Calculated properties

crystal  space group  system  method  remark  result
orthorhombic Y2Zn3Sn3  Pmmm, #47  -  DFT (r2SCAN)  -  V/N 21.8 Å³/atom
tetragonal Ag2HgGeS4  I-42m, #121  mobile holes (h⁺)  r2SCAN+SOC  The undoped crystal's own electrons and holes change the coefficient by 10 μV/K or more up to 10¹⁸ per cm³ at 600 K and up to 10¹⁹ at 900 K, and the second set's often at heavier doping and lower temperature too. Those values, of which some even have their sign reversed, hang on the gap, and on giving electrons and holes the same relaxation time. r2SCAN usually makes a gap too narrow. HSE06 gives these bands a gap of 1.22 eV  absolute Seebeck coefficient S(T = 900 K) at doping level N = 1e+18 cm⁻³ -179 μV K⁻¹; absolute Seebeck coefficient S(T = 900 K) at doping level N = 1e+19 cm⁻³ 307 μV K⁻¹; absolute Seebeck coefficient S(T = 900 K) at doping level N = 1e+20 cm⁻³ 378 μV K⁻¹; absolute Seebeck coefficient S(T = 900 K) at doping level N = 1e+21 cm⁻³ 192 μV K⁻¹
Tl2Cu3CrF12  C2/m  -  hybrid DFT (HSE06)  -  computed bandgap Eg for a single spin orientation 4.88 eV
hexagonal Hf2GaO  P6_3/mmc, #194  -  hybrid DFT (HSE06)  without LO-TO splitting  highest Γ-point phonon frequency 456 cm-1
1L-MoTe2–amorphous Ta0.9Si0.1O2.45 interface  -  -  r2SCAN with hybrid band edges  a learned potential made the glass; this method failed its lab check  conduction-band offset ΔEc (insulator relative to the semiconductor) 0.47 eV; valence-band offset ΔEv (hole barrier) 3.946 eV
La2Pt2SbP  P3m1  -  DFT (r2SCAN)  -  La 5d partial density of states at the Fermi level per eV per La atom 0.60; La 4f partial density of states at the Fermi level per eV per La atom 0.052; Pt 5d partial density of states at the Fermi level per eV per Pt atom 0.093; Sb 5s partial density of states at the Fermi level per eV per Sb atom 0.010; Sb 5p partial density of states at the Fermi level per eV per Sb atom 0.15; P 3p partial density of states at the Fermi level per eV per P atom 0.091
tetragonal Tl2NpF6  P4_2/mnm, #136  -  r2SCAN+U  -  μ_Np 2.58 μB
rhombohedral MgGa12Al6  R-3m, #166  -  DFT (r2SCAN)  -  plasma frequency ωp 5.85 eV; √⟨v_F²⟩ 8.21 ×10⁵ m/s; figure of merit ρ0λ 12.6 ×10⁻¹⁶ Ω m²; lowest free-carrier plasma energy 4.51 eV; plasma frequency along the direction where it is highest 6.42 eV; electrical resistivity times electron mean free path (ρ·λ) for transport along the best axis 10.8 ×10⁻¹⁶ Ω m²
monoclinic C8H8CuN2O6  P2_1/c, #14  -  r2SCAN+rVV10  -  C11 33.9 GPa; C12 13.8 GPa; C13 8.1 GPa; C22 28.8 GPa; C23 -3.6 GPa; C33 39.5 GPa
hexagonal strontium metaantimonate  P6_3/mcm, #193  -  r2SCAN shifted to the HSE06 gap  -  photon energy at which the direct absorption coefficient reaches 1 μm⁻¹ 5.34 eV; computed blueshift of the absorption onset from the bandgap 0.66 eV; photon energy at which the direct absorption coefficient reaches 10 μm⁻¹ 5.78 eV; optical absorption coefficient for vertical transitions at a wavelength of 589 nm 0.00 per μm; ideal solar cell efficiency η (thickness L = 0.5 μm, direct absorption) 0.0 %
rhombohedral NaMn3I8  R-3m, #166  -  r2SCAN+U+rVV10  -  shortest Mn–I bond length 2.88 Å; shortest Na–I bond length 3.04 Å
tetragonal Sc2GeSe  I4_1/amd, #141  -  the RPA on formation and cohesion (on r2SCAN's orbitals)  -  RPA-calculated E_form -1.35 eV/atom; RPA cohesive energy 4.88 eV/atom
γ-gallium monoselenide  -  -1% strain applied along the [1-100] axis  DFT (LDA)  -  frequency of the lowest Γ-point optical mode (negative values denote imaginary frequencies) 56.38 cm-1
monoclinic Zn2NiSeO6  C2/c, #15  -  r2SCAN+U  -  Pugh's ratio B/G 2.75; longitudinal elastic wave velocity (vl) 6.52 km s⁻¹; shear wave velocity 3.23 km s⁻¹; average acoustic velocity 3.62 km s⁻¹; ΘD 492 K; minimum lattice thermal conductivity 1.5 W/mK
monoclinic CdSiAsP  Cc, #9  conduction-band electrons  r2SCAN+SOC  -  absolute Seebeck coefficient S(T = 900 K) at doping level N = 1e+18 cm⁻³ -584 μV K⁻¹; absolute Seebeck coefficient S(T = 900 K) at doping level N = 1e+19 cm⁻³ -390 μV K⁻¹; absolute Seebeck coefficient S(T = 900 K) at doping level N = 1e+20 cm⁻³ -229 μV K⁻¹; absolute Seebeck coefficient S(T = 900 K) at doping level N = 1e+21 cm⁻³ -118 μV K⁻¹
rhombohedral K3Tl3SnO8  R-3m, #166  300 K  DFT (r2SCAN)  -  lattice thermal conductivity 3.2 W/mK; phonon thermal conductivity of the isotopically pure crystal 3.2 W/mK; κ_lat (grain size 100 nm) 2.4 W/mK; phonon thermal diffusivity 1.5 mm²/s; constant-volume volumetric heat capacity ρc_v 2.18 MJ/(m³ K); anharmonic linewidth/frequency (heat-capacity-weighted, %) 3.7